Crystal & Symmetry & Functional & Bader partial charge averaged over Cu sites [e] & Bader partial charge averaged over Mg sites [e] & Bader partial charge averaged over Mn sites [e] & Bader partial charge averaged over O sites [e] \\
\hline
tetragonal CuMg₃₀MnO₃₂ & P4/mmm & r²SCAN+U & 1.13 & 1.74 & 1.47 & -1.72 \\